Formula	Theory	Elastic modulus C<sub>33</sub> [GPa]	Elastic modulus C<sub>44</sub> [GPa]	Elastic modulus C<sub>66</sub> [GPa]	observed
B2 CsCl	vdW-DF-cx	37.6	10.5	10.5	C44 8 GPa (single crystal, 293 K, ultrasonic)